formula	space group	system	functional	remark	result
Cs2RbInP2	#72	P self-interstitial (P_i)	r2SCAN+rVV10 with HSE06 band edges	-	number of unpaired electrons per defect of charge +2 1; number of unpaired electrons per defect of charge +1 0.00; number of unpaired electrons per defect of charge 0 1; number of unpaired electrons per defect of charge -1 0.00
CaB4S7	#31	Li atom occupying a Ca lattice site (Li_Ca)	r2SCAN with HSE06 band edges	further charges may be stable	number of unpaired electrons per defect of charge 0 1; number of unpaired electrons per defect of charge -1 0.00
HP2-SiS2	P21/c	B on Si's site, site 4e at 0.06 0.14 0.34	r2SCAN with HSE06 band edges	further charges may be stable	number of unpaired electrons per defect of charge 0 1; number of unpaired electrons per defect of charge -1 0.00
Li4InAsO6	#5	missing Li atom (v_Li), Wyckoff position 2a (0, 0.29, 0)	r2SCAN with HSE06 band edges	further charges may be stable	number of unpaired electrons per defect of charge 0 1; number of unpaired electrons per defect of charge -1 0.00
LaBi3Te6	P21/m	Te on Bi's site, site 2e at 0.96 0.25 0.7	r2SCAN+rVV10 with HSE06 band edges	-	number of unpaired electrons per defect of charge +1 0.00; number of unpaired electrons per defect of charge 0 1; number of unpaired electrons per defect of charge -1 0.00
orthorhombic MgSiN2	#33	N self-interstitial (N_i)	r2SCAN with HSE06 band edges	further charges may be stable	number of unpaired electrons per defect of charge +2 1; number of unpaired electrons per defect of charge +1 0.00; number of unpaired electrons per defect of charge 0 1; number of unpaired electrons per defect of charge -1 0.00; number of unpaired electrons per defect of charge -3 0.00
MgTa2Ir3Sb3	#9	missing Sb atom (v_Sb), Wyckoff position 4a (0.24, 0.08, 0.76)	r2SCAN with HSE06 band edges	further charges may be stable	number of unpaired electrons per defect of charge +1 0.00; number of unpaired electrons per defect of charge 0 1; number of unpaired electrons per defect of charge -1 0.00; number of unpaired electrons per defect of charge -2 1
La5O2NS4	#12	missing N atom (v_N)	r2SCAN with HSE06 band edges	further charges may be stable	number of unpaired electrons per defect of charge +3 0.00; number of unpaired electrons per defect of charge +2 1